Compound & Symmetry & Method & Relative change in cell parameter a (%) for a relative volume change of 1% & Δc/c (%) per 1% ΔV/V \\
\hline
Bi$_2$Te & P-3m1 & r2SCAN+rVV10 & 0.17 & 0.65 \\